We ran r²SCAN on Sr3Pt7Sn2 (R-3m) and found that its color coordinate L* is 81, its CIELAB red-green coordinate a* is 2, its b* is 7 and its colour coordinate C* (CIELAB) is 8.